Computed values

Zr2Ag (Cmcm) by EAM (force field) (remark: doubtful: it relaxed to a cell whose proportions differ from the given one's by over 8%) → cell volume V 256.7 Å³, number of atoms in the cell 12
MgAl2GeO6 (P-3m1) by PET-OMAD-S+D3(BJ) (machine-learned potential) → cell volume V (10 atoms) 104.6 Å³
CaGa2Sb (P4/mmm) by DFT-LDA → cell volume V 85.90 Å³, number of atoms in the cell 4, volume per atom 21.47 Å³
HfSiO$_4$ (No. 69) by DFT (PBEsol) → cell volume V (48 atoms) 1127 Å³
TiNi$_2$BiO$_6$ (No. 12) by r2SCAN+U+rVV10 → cell volume V (40 atoms) 511.6 Å³
Ir$_2$Sr$_2$Si (No. 15) by PET-OMat-S (machine-learned potential) → cell volume V (Z = 4) 455.0 Å³
TlMnAs (No. 129) by r2SCAN meta-GGA → cell volume V (Z = 2) 147.6 Å³
VMn$_2$GeN (No. 140) by DFT (PBEsol) → cell volume V (Z = 4) 215.5 Å³
CuSO$_4$ (No. 15) by DFT (PBEsol) → cell volume V 312.6 Å³, number of atoms in the cell 24, volume per atom 13.02 Å³
CoBi2GeO6 (R3) by DFT-LDA → cell volume V (hexagonal axes, Z = 3) 346.0 Å³
IrMg$_5$ (No. 12) by r2SCAN meta-GGA → cell volume V 232.1 Å³, number of formula units Z 2
zinc-blende GaAs (No. 216) by PET-MAD-S 1.6 (machine-learned potential) → cell volume V 182.6 Å³, number of formula units Z 4, volume per atom 22.83 Å³